Computed values

* Sr2BeSi2O7 [P-421m]: r2SCAN shifted to the HSE06 gap refractive index at long wavelengths 1.66, electronic permittivity 2.74, refractive index at 589 nm 1.67, birefringence at long wavelengths 0.024, birefringence at 589 nm 0.025, Abbe number 74